{"compound": "Ba3HfZrSnO9", "space_group": "P3m1", "method": "BLYP", "cell volume V (15 atoms) [Å³]": 232.8}
{"compound": "Ba3Sn2", "space_group": "P43212", "method": "r2SCAN", "cell volume V [Å³]": 804.2, "number of formula units Z": 4}
{"compound": "alpha-V2O5", "space_group": "Pmmn", "method": "PBEsol", "cell volume V [Å³]": 177.9, "number of atoms in the cell": 14}
{"compound": "Li2Mo3Se4", "space_group": "P1", "method": "r2SCAN", "cell volume V [Å³]": 337.7, "number of atoms in the cell": 18, "volume per atom [Å³]": 18.76}
{"compound": "AgCuHgGeSe4", "space_group": "I-4", "method": "LDA", "cell volume V [Å³]": 386.7, "number of formula units Z": 2, "volume per atom [Å³]": 24.17}
{"compound": "NaCl-type barium oxide", "method": "r2SCAN+rVV10", "cell volume V [Å³]": 168.0, "number of formula units Z": 4}
{"compound": "KScHf2O6", "space_group": "Amm2", "method": "r2SCAN", "cell volume V (Z = 2) [Å³]": 272.5}
{"compound": "Ru4RhCoAl6", "space_group": "P4mm", "method": "PET-OMat-S (machine-learned potential)", "cell volume V (12 atoms) [Å³]": 159.0}
{"compound": "Cu2O (cuprous oxide)", "space_group": "Pn-3m", "method": "vdW-DF-cx", "cell volume V [Å³]": 77.20, "number of atoms in the cell": 6}
{"compound": "MgZr8", "space_group": "C2/m", "method": "r2SCAN", "cell volume V [Å³]": 836.3, "number of atoms in the cell": 36}
{"compound": "Pd2InAl3", "space_group": "Fmm2", "method": "MACE-MPA-0 (machine-learned potential)", "cell volume V [Å³]": 413.3, "number of formula units Z": 4}
{"compound": "Al2Se5", "space_group": "C2/m", "method": "r2SCAN+D3(BJ)", "cell volume V (14 atoms) [Å³]": 348.7, "volume per atom [Å³]": 24.91}
{"compound": "D019 Ti3Sn", "space_group": "P6_3/mmc", "method": "PET-OMAD-S (machine-learned potential)", "cell volume V [Å³]": 138.8, "number of formula units Z": 2}
{"compound": "Mn2Co2Ni2SnGe", "space_group": "P-4m2", "method": "r2SCAN", "cell volume V [Å³]": 103.4, "number of formula units Z": 1}
{"compound": "NaInSn2I6", "space_group": "R3", "method": "r2SCAN+rVV10", "cell volume V (hexagonal axes, 30 atoms) [Å³]": 1240}
{"compound": "OsIrAl2", "space_group": "Fm-3m", "method": "r2SCAN", "cell volume V [Å³]": 214.4, "number of atoms in the cell": 16, "volume per atom [Å³]": 13.40}